First-principles data

DFT (r2SCAN) predicts that C14 Os₂Sc has a spin magnetic moment of Os of 0.00 μB.